Simulation summary

[DFT-PBE] Hf5NbC2N4 (P-3m1): conventional cell volume = 142.9 Å³, number of formula units Z = 1, volume per atom = 11.90 Å³
[DFT-PBEsol] AgNa2AsS4 (Pmn21): unit-cell volume (16 atoms) = 390.3 Å³
[OFR2] TaNi2 (Fd-3m): volume of the conventional unit cell (24 atoms) = 300.0 Å³, volume per atom = 12.50 Å³
[DFT-r2SCAN] Re6RhB (P-6m2): unit cell volume = 108.3 Å³, number of atoms in the cell = 8
[HSE12s+SOC] PdIn6 (P4/mmm): cell volume = 173.0 Å³, number of formula units Z = 1
[DFT-HSE06] WMoO6 (R3m): conventional cell volume (hexagonal axes) = 335.3 Å³, number of formula units Z = 3
[r2SCAN+U] LiNiPO4 (Pnma): unit cell volume (28 atoms) = 274.7 Å³
[SevenNet-l3i5 (machine-learned potential)] VWCN (P3m1): unit cell volume = 38.93 Å³, number of formula units Z = 1
[DFT-PBEsol] AgAlSe2 (R-3m): unit-cell volume (hexagonal axes, 12 atoms) = 273.0 Å³
[MACE-MPA-0 (machine-learned potential)] zincblende SnGe: unit cell volume = 227.8 Å³, number of atoms in the cell = 8
[SevenNet-l3i5 (machine-learned potential)] Li3SbO3 (I-43m): cell volume = 661.3 Å³, number of atoms in the cell = 56
[DFT-r2SCAN] Ta6W5Mo (Immm): volume of the conventional unit cell (Z = 2) = 402.2 Å³
[Hartree-Fock+SOC] Ti3N4 (Pnma) (remark: doubtful: the cell isn't fully relaxed): unit cell volume = 285.9 Å³, number of formula units Z = 4
[DFT-PBE] HfZrS4 (I41/a): cell volume = 501.6 Å³, number of formula units Z = 4, volume per atom = 20.90 Å³
[DFT-r2SCAN] YScIn2N4 (I-4m2): volume of the conventional unit cell = 207.0 Å³, number of atoms in the cell = 16
[rigid-ion Morse (force field)] tetragonal SrSnO3 (I4/mcm): unit cell volume (20 atoms) = 267.6 Å³
[r2SCAN+rVV10] NaErTe2 (R-3m): unit cell volume (hexagonal axes) = 365.8 Å³, number of atoms in the cell = 12
[DFT-HSE06] Mg2Zn3S3Te2 (R3m): unit cell volume (hexagonal axes) = 739.5 Å³, number of atoms in the cell = 30
[r2SCAN+D3(BJ)-ATM] alpha-LiAlO2 (R-3m): volume of the conventional unit cell (hexagonal axes) = 94.97 Å³, number of atoms in the cell = 12
[TM] BiCuO2 (P63/mmc): cell volume V = 138.1 Å³, number of formula units Z = 2
[r2SCAN+U] V3OF5 (C2/m): volume of the conventional unit cell = 427.0 Å³, number of formula units Z = 4, volume per atom = 11.86 Å³
[PET-OMat-S (machine-learned potential)] Ru3Al2 (P-6m2): cell volume V = 78.48 Å³, number of atoms in the cell = 5, volume per atom = 15.70 Å³
[DFT-PBE] K4Th3O8 (R-3m): unit cell volume (hexagonal axes) = 899.5 Å³, number of atoms in the cell = 45
[PET-MAD-S 1.6 (machine-learned potential)] TaNb3N4 (R-3m): cell volume V (hexagonal axes) = 258.4 Å³, number of formula units Z = 3